{"compound": "ZnAl₄S₇", "space_group": "Pmn2₁, #31", "method": "r²SCAN+rVV10 and r²SCAN", "effective LO phonon energy ħω_LO [meV]": 48}